Calculated properties

| Crystal | Symmetry | Theory | Result |
|---|---|---|---|
| rhombohedral Al₂O₃(0001) covered by Sb₂Te₂Se(0001) | - | r2SCAN+rVV10 | work of separation 0.42 J/m2; shortest interatomic distance across the interface 3.00 Å; interface dipole potential step ΔV -0.67 eV |
| orthorhombic Tl₂PdSe₂ | Pbam | r2SCAN+rVV10 | DOS at E_F with SOC 0.12 per eV per atom |
| PbSn0.75Hf0.25O3/SrHfO3 heterojunction, (001) orientation, at the in-plane lattice constant of PbSn0.75Hf0.25O3 | - | a dielectric-dependent hybrid with spin–orbit coupling | valence band offset (PbSn0.75Hf0.25O3 relative to SrHfO3) 1.01 eV; calculated band gap of PbSn0.75Hf0.25O3 3.80 eV; calculated band gap of SrHfO₃ 6.43 eV |
| cubic Mn₃Ni₂N | P4₁32 | r²SCAN | max. atomic moment 3.15 μB; net magnetization 0.86 T; abs((N_↑ − N_↓)/(N_↑ + N_↓)) at E_F 24 %; ferromagnetic stabilization energy relative to the lowest competing magnetic order -39 meV per magnetic atom |